Within OFR2, TaMoWAl (space group I4/mmm) is found to have a DOS near E_F (about ±0.4 eV) of 0.877 states/eV per atom and an alloy formation enthalpy from the P4/mmm parent compounds Ta2WAl and Mo2WAl of 49.62 meV/atom.
Within r2SCAN+rVV10, brucite magnesium hydroxide is found to have a magnetic moment of 0.00 μB/atom.